r²SCAN with HSE06 band edges gives a Cu-on-Hf substitution (Cu_Hf) in ordered Hf0.5Zr0.5O2 in Cmmm an emission bandwidth at room temperature for electron capture by a center of charge -1 of 0.62 eV.
r²SCAN with HSE06 band edges gives Sn on As's site in chalcopyrite BeSnAs2 in I-42d an emission bandwidth at room temperature for electron capture by a center of charge 0 of 0.25 eV.